Within r²SCAN with spin–orbit coupling, electrons in rock-salt YP (Fm-3m) (remark: The undoped crystal's own electrons and holes change the coefficient by 10 μV/K or more up to 10²⁰ per cm³ at 300 K, up to 10²⁰ at 600 K and up to 10²⁰ at 900 K, and the second set's often at heavier doping and lower temperature too. Those values hang on the overlap, and on giving electrons and holes the same relaxation time. r2SCAN can close a real gap. HSE06 gives these bands no gap) is found to have a Seebeck coefficient at 600 K (doping 1e+18 per cm³) of -12 μV/K, a Seebeck coefficient at 600 K (doping 1e+19 per cm³) of -12 μV/K, a Seebeck coefficient at 600 K (doping 1e+20 per cm³) of -16 μV/K and a Seebeck coefficient at 600 K (doping 1e+21 per cm³) of -33 μV/K.